{"compound": "CoPtF6", "space_group": "P-31c", "system": "at 600 K", "method": "r2SCAN+U", "κL along a in a single 100 nm grain [W m⁻¹ K⁻¹]": 2.3, "lattice thermal conductivity along the b axis within a single 100 nm grain [W m⁻¹ K⁻¹]": 2.3, "c-axis lattice thermal conductivity of a single 100 nm grain [W m⁻¹ K⁻¹]": 3.3}
{"compound": "YScC", "space_group": "C2/m, monoclinic", "method": "r2SCAN+rVV10", "bulk modulus K [GPa]": 73}
{"compound": "wurtzite GaN", "system": "Ge substitutional on Ga adjacent to a Ga vacancy (Ge(Ga)–V(Ga))", "method": "hybrid DFT (HSE06)", "remark": "another spin is within 0.1 eV", "defect magnetic moment μ in the q = +1 state [μ_B]": 3}
{"compound": "TaNb4Zn", "space_group": "P4/mmm, tetragonal", "method": "DFT (r2SCAN)", "ρ × λ (worst axis) [×10⁻¹⁶ Ω m²]": 15.4}
{"compound": "RbUOBr4", "space_group": "C2/m, monoclinic", "method": "r2SCAN+rVV10", "effective electron mass at 14° to the [101] direction [m_0]": 14, "electron effective mass me* along the b direction [m_0]": 14, "effective electron mass at 15° to the [10−1] direction [m_0]": 31}
{"compound": "SrCa2SbN", "space_group": "P4/mmm, tetragonal", "system": "electrons in the conduction band", "method": "r2SCAN with spin–orbit coupling", "remark": "The undoped crystal's own electrons and holes change the coefficient by 10 μV/K or more up to 10¹⁸ per cm³ at 600 K and up to 10¹⁹ at 900 K, and the second set's often at heavier doping and lower temperature too. Those values hang on the gap, and on giving electrons and holes the same relaxation time. r2SCAN usually makes a gap too narrow. HSE06 gives these bands a gap of 0.87 eV", "thermoelectric power at 900 K and a carrier density of 1e+18 cm⁻³ [μV K⁻¹]": -182, "thermoelectric power at 900 K and a carrier density of 1e+19 cm⁻³ [μV K⁻¹]": -340, "thermoelectric power at 900 K and a carrier density of 1e+20 cm⁻³ [μV K⁻¹]": -179, "thermoelectric power at 900 K and a carrier density of 1e+21 cm⁻³ [μV K⁻¹]": -62}
{"compound": "W2Ta", "space_group": "Cmcm, orthorhombic", "system": "on the lattice of W2Mo", "method": "DFT (r2SCAN)", "avg. NN distance rNN [Å]": 2.698, "average of the 8 shortest interatomic distances from the Ta site [Å]": 2.754}
{"compound": "Ba2Ho(BO3)2Cl", "space_group": "P21/m, monoclinic", "method": "DFT (r2SCAN)", "√⟨u²⟩ per Cartesian component for Ba at 0 K [Å]": 0.039, "√⟨u²⟩ per Cartesian component for Ho at 0 K [Å]": 0.030, "√⟨u²⟩ per Cartesian component for B at 0 K [Å]": 0.053, "√⟨u²⟩ per Cartesian component for O at 0 K [Å]": 0.061, "√⟨u²⟩ per Cartesian component for Cl at 0 K [Å]": 0.066}